[r²SCAN] CuSeF (P2/m): distance to the convex hull = 91 meV per atom, atomization energy per atom = 3.33 eV/atom, N(EF) = 0.41 per eV per atom, unrenormalized Sommerfeld coefficient γ0 = 2.91 mJ/(mol K²), mass per unit volume = 5.78 g/cm^3
[r²SCAN] Ni₂ScCeGe₂ (P-3m1): distance to the convex hull = 0.0 meV per atom, atomization energy per atom = 5.00 eV/atom, N(EF) = 0.53 per eV per atom, unrenormalized Sommerfeld coefficient γ0 = 7.56 mJ/(mol K²), mass per unit volume = 7.03 g/cm^3
[PBEsol+DMFT] YRhPb (P4/nmm): electronic specific-heat coefficient γ = 3.681 mJ/(mol K²)
[r²SCAN] Ga₂Co₇Y₃ (R-3m): distance to the convex hull = 84 meV per atom, atomization energy per atom = 4.48 eV/atom, N(EF) = 0.60 per eV per atom, unrenormalized Sommerfeld coefficient γ0 = 17.0 mJ/(mol K²), mass per unit volume = 7.48 g/cm^3
[r²SCAN] Ag₉In₄ co-doped with Pt (7 of 36 Ag sites) and Sn (6 of 16 In sites) (remark: it fails the test of stability): ΔV/V on formation from the elements = -6.41 %, formation enthalpy = -0.152 eV/atom, formation energy relative to competing phases = 0.085 eV/atom
[r2SCAN+rVV10, harmonic] Th₅CdSe₄ (I4/m): upper-to-lower edge frequency ratio of the lowest phonon band gap (r2SCAN, 1 if no gap) = 1.18, r2SCAN ZPE = 21.8 meV per atom, entropy of lattice vibrations at 298 K at the r2SCAN level = 429 J/(mol K)
[r²SCAN] Ir₂La₆O (P2₁/c): distance to the convex hull = 30 meV per atom, atomization energy per atom = 5.65 eV/atom, N(EF) = 0.74 per eV per atom, unrenormalized Sommerfeld coefficient γ0 = 15.75 mJ/(mol K²), mass per unit volume = 8.21 g/cm^3, formation enthalpy with spin-orbit coupling = -1.118 eV/atom
[PBEsol+DMFT] La2LuNiAl3Ge2 (Amm2), +1% uniaxial strain along [010]: electronic specific-heat coefficient γ = 10.917 mJ/(mol K²)
[r²SCAN] Pd₈Mo₂V (C2/m): distance to the convex hull = 34 meV per atom, atomization energy per atom = 4.55 eV/atom, N(EF) = 0.79 per eV per atom, unrenormalized Sommerfeld coefficient γ0 = 20.6 mJ/(mol K²), mass per unit volume = 11.14 g/cm^3
[r²SCAN] Cu₉Al₄ with 18/36 of the Cu sublattice occupied by Au: ΔV/V on formation from the elements = -3.08 %, formation enthalpy = -0.291 eV/atom, formation energy relative to competing phases = -0.020 eV/atom
[r²SCAN] IrFe₄Ti (F-43m): distance to the convex hull = 116 meV per atom, atomization energy per atom = 5.28 eV/atom, N(EF) = 0.83 per eV per atom, unrenormalized Sommerfeld coefficient γ0 = 11.70 mJ/(mol K²), mass per unit volume = 9.99 g/cm^3, formation enthalpy with spin-orbit coupling = -0.205 eV/atom
[PBEsol+DMFT] NiPtCo₂ (Amm2): electronic specific-heat coefficient γ = 81.44 mJ/(mol K²)
[r2SCAN+U] InNi₂O₄ (Fd-3m): distance to the convex hull = 63 meV per atom, N(EF) = 0.41 per eV per atom, unrenormalized Sommerfeld coefficient γ0 = 6.79 mJ/(mol K²), mass per unit volume = 6.35 g/cm^3
[PBEsol+DMFT] AlFe₃, (10-10) surface slab, film thickness ca. 9 Å, Miller–Bravais indices {10-10} in the hexagonal parent, Ni substitution at the outermost Fe positions: electronic specific-heat coefficient γ = 100.24 mJ/(mol K²)
[r²SCAN] Mg2Rh2In3 (C2/m): distance to the convex hull = 44 meV per atom, atomization energy per atom = 3.49 eV/atom, N(EF) = 0.36 per eV per atom, unrenormalized Sommerfeld coefficient γ0 = 5.88 mJ/(mol K²), mass per unit volume = 7.24 g/cm^3
[r²SCAN] Pt₆Mg₅Sb (Immm): distance to the convex hull = 50 meV per atom, atomization energy per atom = 4.56 eV/atom, N(EF) = 0.25 per eV per atom, unrenormalized Sommerfeld coefficient γ0 = 7.0 mJ/(mol K²), mass per unit volume = 12.25 g/cm^3, formation enthalpy with spin-orbit coupling = -0.750 eV/atom
[r²SCAN] PtSi₂ (Pnnm): vibrational entropy at 50 K = 6.6 J/(mol K), vibrational entropy at 100 K = 22.8 J/(mol K), vibrational entropy at 200 K = 55.2 J/(mol K), vibrational entropy at 298 K = 79.8 J/(mol K), vibrational entropy at 600 K = 128.7 J/(mol K), vibrational entropy at 1000 K = 166.2 J/(mol K)
[PBEsol+DMFT] NiPdCo₄ (Cm): electronic specific-heat coefficient γ = 115.32 mJ/(mol K²)
[r²SCAN] Ce4N2SCl (P2/m): distance to the convex hull = 20 meV per atom, atomization energy per atom = 5.62 eV/atom, N(EF) = 0.81 per eV per atom, unrenormalized Sommerfeld coefficient γ0 = 15.36 mJ/(mol K²), mass per unit volume = 6.69 g/cm^3
[PBEsol+DMFT] GaCoOsZr (F-43m): electronic specific-heat coefficient γ = 1.772 mJ/(mol K²)
[r²SCAN] β-Y₂NCl₃ (C2/m): heat capacity Cv at 50 K = 30.0 J/(mol K), heat capacity Cv at 100 K = 78.0 J/(mol K), heat capacity Cv at 200 K = 118.2 J/(mol K), heat capacity Cv at 298 K = 133.2 J/(mol K), heat capacity Cv at 600 K = 145.2 J/(mol K), heat capacity Cv at 1000 K = 148.2 J/(mol K)
[r2SCAN, harmonic, at constant volume] Al₃Ni₂La (Cmcm), element: Ni: lattice specific heat at 298 K in the harmonic approximation (r2SCAN) = 133.8 J/(mol K)
[r²SCAN] InAg₂La₆ (Immm): distance to the convex hull = 53 meV per atom, atomization energy per atom = 3.77 eV/atom, N(EF) = 1.24 per eV per atom, unrenormalized Sommerfeld coefficient γ0 = 26.19 mJ/(mol K²), mass per unit volume = 6.60 g/cm^3
[r2SCAN+U] Ag2NiRhF8 (P2/m): vibrational entropy at 50 K = 43 J/(mol K), vibrational entropy at 100 K = 114 J/(mol K), vibrational entropy at 200 K = 241 J/(mol K), vibrational entropy at 298 K = 337 J/(mol K), vibrational entropy at 600 K = 530 J/(mol K), vibrational entropy at 1000 K = 680 J/(mol K)
[r²SCAN] Rh₃La₆C (P2₁/c): distance to the convex hull = 75 meV per atom, atomization energy per atom = 5.27 eV/atom, N(EF) = 0.68 per eV per atom, unrenormalized Sommerfeld coefficient γ0 = 16.1 mJ/(mol K²), mass per unit volume = 7.13 g/cm^3
[r²SCAN] Ti7Al6 (R-3m): distance to the convex hull = 71 meV per atom, atomization energy per atom = 4.53 eV/atom, N(EF) = 0.59 per eV per atom, unrenormalized Sommerfeld coefficient γ0 = 18.2 mJ/(mol K²), mass per unit volume = 3.86 g/cm^3
[r²SCAN] Ga₅Au₂Mg₅ (C2/m): distance to the convex hull = 60 meV per atom, atomization energy per atom = 2.72 eV/atom, N(EF) = 0.29 per eV per atom, unrenormalized Sommerfeld coefficient γ0 = 8.2 mJ/(mol K²), mass per unit volume = 6.33 g/cm^3, formation enthalpy with spin-orbit coupling = -0.265 eV/atom
[r²SCAN] Zn₃Pd₂Y₃ (P-62m): distance to the convex hull = 86 meV per atom, atomization energy per atom = 3.72 eV/atom, N(EF) = 0.55 per eV per atom, unrenormalized Sommerfeld coefficient γ0 = 10.32 mJ/(mol K²), mass per unit volume = 6.70 g/cm^3
[PBEsol+DMFT] Ga₂CoNb (P4/mmm), uniaxially strained by -1% along [100]: electronic specific-heat coefficient γ = 9.832 mJ/(mol K²)
[PBEsol+DMFT] TiTaCN (Pmn2₁): electronic specific-heat coefficient γ = 2.488 mJ/(mol K²)
[PBEsol+DMFT] GaAlNi₈V₂ (P-1): electronic specific-heat coefficient γ = 26.89 mJ/(mol K²)
[r²SCAN] RhFeLa₂Si₄ (Amm2): distance to the convex hull = 35 meV per atom, atomization energy per atom = 5.36 eV/atom, N(EF) = 0.63 per eV per atom, unrenormalized Sommerfeld coefficient γ0 = 11.92 mJ/(mol K²), mass per unit volume = 6.03 g/cm^3